First-principles data

formula & space group & system & theory & remark & result \\
\hline
Mo4ZnGeC2 & P-6m2 & - & r²SCAN & - & formation enthalpy -0.04 eV per atom \\
NbWO4 (100) surface & I41md & - & r²SCAN & - & workfunction 4.25 eV \\
BaCoSi2 & Pmmn & - & r²SCAN & - & D_calc 5.18 g cm⁻³; signed distance to the hull of all other phases (positive above) 44 meV per atom; E_coh 4.49 eV per atom; DOS(E_F) 0.59 per eV per atom \\
YTe2 & C2/m & - & r2SCAN+rVV10 & - & mean Bader effective charge Q_B of Y 1.78 e; mean Bader effective charge Q_B of Te -0.89 e \\
BaEuI4 & C2/c & - & r2SCAN+rVV10 & - & barium electric field gradient (V_zz) -2.90 ×10²¹ V/m²; asymmetry parameter of the electric field gradient at Ba 0.93; size of the Ba NMR quadrupolar coupling C_Q 16.5 MHz; highest-frequency Ba NQR line 9.39 MHz; europium electric field gradient (V_zz) -4.79 ×10²¹ V/m²; asymmetry parameter of the electric field gradient at Eu 0.36 \\
TiPtPd2 & Cmcm & - & SOGGA11 & - & cell volume per atom 15.1 Å^3/atom \\
Sr2ZnUS5 & Cmc21 & - & r2SCAN shifted to the HSE06 gap & - & n(0) 2.32; ε_inf 5.36; refractive index at 589 nm 2.59; zero-frequency electronic birefringence Δn(0) 0.192; direct-transition absorption onset at α = 1 × 10⁴ cm⁻¹ 2.12 eV \\
P63/mmc V2AlC(0001) on F-43m ZrCoBi(110) & - & - & r2SCAN+rVV10 & this method failed a lab check: work of separation & separation work 3.73 J/m² \\
AgAuGa2S8 & P-1 & - & GGA-PBEsol & - & cell volume per atom 18.5 Å^3/atom \\
TiMo8 & I4/mmm & - & r²SCAN & - & second-order elastic constant C11 450 GPa; second-order elastic constant C12 152 GPa; second-order elastic constant C13 151 GPa; second-order elastic constant C33 460 GPa; second-order elastic constant C44 94.8 GPa; second-order elastic constant C66 92.3 GPa \\
Sr2PtSnO6 & P21/c & - & r²SCAN & - & B_0 169 GPa \\
Ca2In3 (100) surface & Fdd2 & 10.8 Å thin film & HSE & doubtful: it includes the strain energy of another functional's geometry & surface energy per unit area 0.70 J/m² \\
CoO2 & C2/m & - & r2SCAN+U & - & distance to the convex hull 159 meV per atom; D_calc 4.81 g cm⁻³ \\
Ta4N5 & I4/m & - & r²SCAN & - & degree of cancellation of the positive thermal expansivity contribution by negative-γ phonon modes at room temperature (r2SCAN meta-GGA) 0.00 %; direction-averaged CLTE at room temperature (full QHA with r2SCAN) 5.7 ppm/°C \\
ordered In0.25Ga0.75N & P-43m & electron transport & HSE06 + spin-orbit coupling & - & S (300 K, doping 1e+18 cm⁻³) -263 μV K⁻¹; S (300 K, doping 1e+19 cm⁻³) -99 μV K⁻¹; S (300 K, doping 1e+20 cm⁻³) -26 μV K⁻¹ \\
wurtzite gallium mononitride & P63mc & Ge_Ga–S_N pair & HSE & at or just beyond a band edge in HSE06 & (2+/0) charge transition level above the VBM 3.20 eV; (2+/0) charge transition level below the CBM 0.00 eV \\
amorphous Al62La38 oxide & - & - & r2SCAN+rVV10 & a learned potential made the glass & material density 4.578 g cm⁻³; Young modulus 101.198 GPa; average cation coordination number 5.325; mean bond length 2.149 Å; ΔE_form -3.457 eV per atom \\
ScMg6Ag & P-6m2 & - & r²SCAN & - & bare conduction-electron plasma energy E_p 3.62 eV; lowest volume plasmon energy E_p 11.10 eV; negative of the ratio of the real to the imaginary part of the permittivity at 633 nm 0.85; solar absorptance of an opaque sample 25 %; VLT (10 nm film) 23 %; energy width ΔE of the hyperbolic window 0.00 eV \\
Sn2Ta2O7 & Fd-3m & - & HSE & - & theoretical smallest direct gap 2.46 eV; theoretical energy gap including spin-orbit interaction 2.26 eV; theoretical smallest direct gap including spin–orbit coupling (SOC) 2.30 eV \\
CsSrIrH6 & F-43m & fixed CsBaIrH6 cell & r²SCAN & - & frequency of the lowest Γ-point optical mode (negative values denote imaginary frequencies) 49.67 cm⁻¹; relative permittivity ε_r (electronic contribution, averaged over directions) 3.256; directionally averaged long-wavelength refractive index 1.804; Δn (n_e − n_o) 0.000 \\
SrYCuSi3 & Fmmm & - & r²SCAN & - & shear modulus μ 62.0 GPa; Young modulus 149 GPa; Poisson's ratio (μ) 0.20; D_calc 4.39 g cm⁻³; B 81.3 GPa; universal elastic anisotropy (A_U) 0.22 \\
TcCuAl2 & P4/mmm & - & r²SCAN & - & cell volume per atom 13.3 Å^3/atom \\
Ti5Mo & P-3m1 & - & GGA-PBEsol & - & cell volume per atom 16.0 Å^3/atom \\
BaCoSbO5 & C2/c & - & r2SCAN+U & - & Néel transition temperature 36 K; T_MFA 56 K; Curie–Weiss temperature -66 K; spin wave (SW) bandwidth W_SW 8.0 meV; maximum spin wave speed c_max 5.6 km/s; min. magnon speed 1.9 km/s \\
CaC2-type ytterbium dicarbide (110) surface & - & YbC2-terminated, with YbC2 beneath & r²SCAN & - & workfunction 3.07 eV \\
LiPaTiSe4 & Imma & - & r2SCAN+rVV10 & - & size of the Ti NMR quadrupolar coupling C_Q 19.1 MHz; highest-frequency Ti NQR line 3.91 MHz \\
copper ditelluride (CuTe2) & P-3m1 & (01-11)-oriented surface & r2SCAN+rVV10 & - & surface energy per unit area 0.38 J/m² \\
Mo12P7 & P-6 & - & r²SCAN & - & mean Bader effective charge Q_B of Mo 0.60 e; mean Bader effective charge Q_B of P -1.04 e \\
C10H9BrCuNS & P-1 & - & r2SCAN+rVV10 & - & per-atom electron population of the occupied N(2p) states 2.7; VBM-referenced center of mass of the occupied N 2p partial DOS -6.52 eV; per-atom electron population of the occupied H(1s) states 0.7; VBM-referenced center of mass of the occupied H 1s partial DOS -6.67 eV; per-atom electron population of the occupied Cu(3d) states 9.7; VBM-referenced center of mass of the occupied Cu 3d partial DOS -1.32 eV \\
ordered Mg0.5Zn0.5O & R-3m & Al_Mg & r2SCAN with HSE06 band edges & - & (+/0) charge transition level below the CBM 0.02 eV \\
LaxBi1−xInO3 (x = 0.5)–KTaO3 heterointerface on KTaO3(001) & - & - & a dielectric-dependent hybrid + spin-orbit coupling & - & valence band discontinuity ΔE_v (positive if higher in the first layer) 0.841 eV; theoretical band gap of the first layer 4.017 eV; theoretical band gap of the second layer 3.775 eV \\
Rb3Ce3ZrS8 & R-3m & - & r2SCAN+rVV10 & - & average electron effective mass 0.93 m0 \\